DFT results

DFT-PBE predicts that NiO (space group R-3m, rhombohedral) has a unit cell volume (hexagonal axes, 6 atoms) of 55.24 Å³ and a volume per atom of 9.207 Å³. DFT-HSE06 gives Ga2InNAs2 (space group Cm) a unit cell volume (12 atoms) of 238.6 Å³. DFT-r2SCAN predicts that Ni2CuSn4 (space group R-3m, rhombohedral) has a unit cell volume (hexagonal axes) of 391.4 Å³ and a number of formula units Z of 3. PET-MAD-S 1.6 (machine-learned potential) gives Sr3Mo2O9 (space group R-3c, rhombohedral) a unit cell volume (hexagonal axes, Z = 6) of 1107 Å³. DFT-r2SCAN gives Hf3As4 (space group I-43d, cubic) a unit cell volume (Z = 4) of 533.3 Å³ and a volume per atom of 19.05 Å³. r²SCAN+rVV10 predicts that BaSnS3 (space group Pnma, orthorhombic) has a unit cell volume (Z = 4) of 488.6 Å³. DFT-PBEsol predicts that CaMgTl2Cl6 (space group R-3, rhombohedral) has a unit cell volume (hexagonal axes) of 789.1 Å³ and a number of atoms in the cell of 30. r²SCAN+D3(BJ)-ATM predicts that β-BeO has a unit cell volume of 56.50 Å³ and a number of formula units Z of 4. BLYP+D3(BJ) gives CaZnSbH (space group R3m) a unit cell volume (hexagonal axes) of 242.5 Å³ and a number of formula units Z of 3. DFT-HSE06 predicts that Pb3(AsO4)2 (space group P21/c) has a unit cell volume of 413.4 Å³ and a number of formula units Z of 2. rigid-ion Morse (force field) predicts that Zr2GeSiO8 (space group R3m) has a unit cell volume (hexagonal axes) of 917.1 Å³ and a number of atoms in the cell of 36. DFT-PBEsol predicts that SrNiSeO6 (space group P312) has a unit cell volume (9 atoms) of 110.5 Å³ and a volume per atom of 12.28 Å³. DFT-PBEsol gives GeMoF6 (space group R-3, rhombohedral) a unit cell volume (hexagonal axes, 24 atoms) of 381.5 Å³ and a volume per atom of 15.90 Å³. DFT-r2SCAN predicts that Na3LuF6 (space group P-31c) has a unit cell volume of 276.8 Å³, a number of atoms in the cell of 20 and a volume per atom of 13.84 Å³. DFT-PBEsol gives K2ZrF4Br2 (space group I4/mmm, tetragonal) a unit cell volume (18 atoms) of 436.2 Å³. DFT-HSE06 gives SrRuO3 (space group P63mc, hexagonal) a unit cell volume (Z = 2) of 136.4 Å³. PET-OMat-S (machine-learned potential) gives TiMoTaC3 (space group C2/m, monoclinic) a unit cell volume (Z = 4) of 254.3 Å³ and a volume per atom of 10.60 Å³. DFT-r2SCAN gives In4Bi (space group P-3m1, trigonal) (remark: doubtful: differences from other cells or methods may come from unequal k-meshes, smearings or other settings) a unit cell volume (5 atoms) of 139.4 Å³ and a volume per atom of 27.89 Å³. r²SCAN+SOC gives In4NAs3 (space group P3m1, trigonal) a unit cell volume of 200.2 Å³, a number of formula units Z of 1 and a volume per atom of 25.03 Å³. DFT-r2SCAN gives Sc2SbTe (space group P63/mmc, hexagonal) a unit cell volume (Z = 2) of 204.4 Å³ and a volume per atom of 25.55 Å³. DFT-r2SCAN predicts that Cu6IrO8Br (space group Fm-3m, cubic) has a unit cell volume (64 atoms) of 745.0 Å³. DFT-PBEsol gives Pt2CuAl (space group P4/mmm, tetragonal) a unit cell volume (Z = 1) of 54.44 Å³. DFT-HSE06 gives RuAg (space group Pmma, orthorhombic) a unit cell volume (4 atoms) of 63.32 Å³. PET-MAD-S 1.6 (machine-learned potential) predicts that Ag4AuSnSb2 (space group P-4m2, tetragonal) has a unit cell volume of 165.3 Å³, a number of formula units Z of 1 and a volume per atom of 20.66 Å³.